First-principles data

When cubic perovskite cesium cadmium fluoride is calculated with PBEsol, the conduction-band effective mass is 0.39 m₀. When rock-salt CsF (Fm-3m) is calculated with HSE06@PBE, the computed VBM–CBM gap is 7.5 eV. When it is measured, the band gap is 9.9 eV (rocksalt). We ran PET-OMat-S (machine-learned potential) on TaNb (Pm-3m, no. 221) and found that its VRH shear modulus G is 18.18 GPa, its Young's modulus (Voigt–Reuss–Hill average) is 52.74 GPa, its C11 is 225.3 GPa, its C12 is 152.9 GPa, its C44 is 11.02 GPa and its isotropic Poisson ratio (VRH) is 0.450. When Tl5S2Br (I4/mcm, no. 140) is calculated with r2SCAN+rVV10, the heat of formation is -0.5 eV per atom.